With DFT (r2SCAN), we obtain for Ba2Zr3MoF20 (P1) a density of 4.30 g/cc, a formation energy with respect to competing phases of 15 meV atom⁻¹ and a cohesive energy per atom of 5.56 eV per atom. Calculations on CaPbS2 (P4/mmm) with r²SCAN+rVV10 yield a density of 5.22 g/cc, a formation energy with respect to competing phases of 21 meV atom⁻¹ and a cohesive energy per atom of 4.42 eV per atom. Calculations on In4Hf3 (P4/mbm, No. 127) with DFT (PBEsol) yield a density of 10.42 g/cc, a formation energy with respect to competing phases of 134 meV atom⁻¹ and a DOS at E_F of 0.75 per eV per atom. With DFT (PBEsol), we obtain for AgPdHf4 (P4/mmm, No. 123) a density of 13.26 g/cc, a formation energy with respect to competing phases of 1 meV atom⁻¹ and a DOS at E_F of 0.55 per eV per atom. With DFT (r2SCAN), we obtain for AlCuAgF6 (P-31c, No. 163) a density of 4.41 g/cc. With DFT (PBEsol), we obtain for Zn8Ga15ZrO32 (R-3m) a density of 6.07 g/cc, a formation energy with respect to competing phases of 39 meV atom⁻¹ and a DOS at E_F of 0.03 per eV per atom. Calculations on CdMgSi (P2/m, No. 10) with DFT (r2SCAN) yield a density of 4.39 g/cc, a formation energy with respect to competing phases of 83 meV atom⁻¹, a cohesive energy per atom of 2.50 eV per atom and a DOS at E_F of 0.23 per eV per atom. With r²SCAN+rVV10, we obtain for Al–Na–Si–O glass (32 at.% Al, 9.1 at.% Na, 2.2 at.% Si and 56.8 at.% O) (remark: a learned potential made the glass) a density of 2.779 g/cc, an elastic modulus of 104.891 GPa, a mean cation coordination number of 4.444, a mean bond length ⟨d⟩ of 1.937 angstrom and a formation energy relative to the pure elements of -3.044 eV per atom. With DFT (r2SCAN), we obtain for Sc5GeTe4 (I4/m, No. 87) a density of 5.42 g/cc, a formation energy with respect to competing phases of 26 meV atom⁻¹, a cohesive energy per atom of 4.58 eV per atom and a DOS at E_F of 0.64 per eV per atom. Calculations on Ti–Nb–Ga–Zr–O glass (22 at.% Ti, 5.6 at.% Nb, 3 at.% Ga, 2.3 at.% Zr and 67.1 at.% O) with r²SCAN+rVV10 (remark: a learned potential made the glass) yield a density of 4.311 g/cc, an elastic modulus of 116.567 GPa, a mean cation coordination number of 5.648, a mean bond length ⟨d⟩ of 1.961 angstrom and a formation energy relative to the pure elements of -3.138 eV per atom. Calculations on Fe6Co4ZnGeO16 (Cm, No. 8) with DFT (r2SCAN) yield a density of 5.44 g/cc, a formation energy with respect to competing phases of 42 meV atom⁻¹, a cohesive energy per atom of 5.01 eV per atom and a DOS at E_F of 0.15 per eV per atom. Calculations on HfSn2S4Se2 (Cm) with r²SCAN+D3(BJ) yield a density of 5.375 g/cc, a mean nearest-neighbour distance of 2.571 angstrom, a lattice constant a of 19.33 angstrom, a b-axis length of 3.698 angstrom, a c-axis length of 6.068 angstrom and a lattice angle β of the conventional cell of 90.66 degrees.